r2SCAN+D4 run on trigonal tellurium (P3121, No. 152) finished: cell volume = 96.27 Å³, number of atoms in the cell = 3
DFT-r2SCAN run on YNiIn (P-62m) finished: volume of the unit cell (9 atoms) = 180.2 Å³